First-principles data

formula  space group  theory  net spin moment [μB per atom]  expt.
Ni3Al  P63/mmc  DFT-r2SCAN  0.00  Ni3Al (L12, Pm-3m): saturation moment per atom = 0.0575 μB
Sr₄CuO₅  Immm  DFT-HSE06  0.00  -